First-principles data

* orthorhombic K2ZrF6 (potassium fluorozirconate) (Cmcm): r²SCAN electron DOS effective mass 26 m₀, conduction-band effective DOS at 300 K 3.3e+21 cm⁻³, energy separation to the next conduction band 0.00 eV, hole mass 15 m₀, density of states effective mass of holes 19 m₀, effective valence band density of states (300 K) 2.1e+21 cm⁻³
* paramontroseite vanadium dioxide, (001) in-plane biaxial strain of -1%: HSE06 (remark: doubtful) calculated E_gap 1.1 eV [lab value: unstrained VO2 (monoclinic): band gap 0.7 eV (semiconducting phase below 67 C)]
* monoclinic BiLuSr2O6 (C2/m): r²SCAN+D3(BJ)-ATM average high-frequency dielectric constant 4.362, polarization-averaged long-wavelength refractive index 2.088
* rhombohedral ReCaF6 (R-3): r²SCAN lowest zone-center optical phonon frequency (negative if imaginary) 77.13 cm-1
* CrV2S4 (C2/m), neutral V vacancy, V-rich: r²SCAN total moment difference (final − initial) 1.9 μB
* cubic BiCs3O3 (P2_13): r²SCAN+rVV10 average on-site force constant of Cs 42 N/m, average on-site force constant of Bi 338 N/m, average on-site force constant of O 118 N/m
* C4H3CuI2N2 (P21/c): r²SCAN+rVV10 calculated energy band gap of an isolated layer 0.81 eV, calculated minimum vertical band gap of the free-standing layer 0.98 eV, calculated energy gap of an isolated layer including spin–orbit effects 0.75 eV
* hexagonal Al3PtY10 (P6_3/mmc): r²SCAN V/N 28 Å3/atom
* Rh5Pt4 (I4/mmm), (211) surface: r²SCAN vacuum work function 4.9 eV
* hexagonal AlYGe (P-6m2): r²SCAN real part of the dielectric function at 633 nm -2.2, imaginary part of the dielectric function at 633 nm 31
* monoclinic Ga2Cu2Te3Se (C2): r²SCAN magnetization M 0.0 μ_B/atom
* rhombohedral Zr7Cu4S16 (R3m), P_S, 9b position, fractional coordinates 0.17, 0.83, 0.26: HSE06 E(+/0) - E_VBM 0.51 eV, E_CBM - E(+/0) 0.58 eV, E(0/-) - E_VBM 0.69 eV, E_CBM - E(0/-) 0.40 eV
* tetragonal AgFe4Hf5 (P4/mmm): r²SCAN electric field gradient Vzz at Ag -3.74 ×10²¹ V/m², silver electric field gradient (EFG) asymmetry parameter 0.00
* LaY2ScIn4 (R-3m): r²SCAN K0 60 GPa
* triclinic C11H13N2O2PS (P-1): r²SCAN+rVV10 effective mass of holes at an angle of 11° to [110] 3.3 m₀, hole effective mass at 26° from the normal to the bc plane 5.6 m₀
* hexagonal Sn3ZnCa2 (P6_3/mmc): r²SCAN worst-axis ρ0λ 121 ×10⁻¹⁶ Ω m²